Computed values

AcAg2BS4 (I222) by r2SCAN -> average QTAIM atomic volume of Ag 19.8 Å^3, average QTAIM atomic volume of Ac 24.1 Å^3, average QTAIM atomic volume of B 3.8 Å^3, average QTAIM atomic volume of S 23.4 Å^3
Ti3Ta2Nb3 (Immm) by r2SCAN -> average QTAIM atomic volume of Ti 12.5 Å^3, average QTAIM atomic volume of Ta 20.1 Å^3, average QTAIM atomic volume of Nb 21.6 Å^3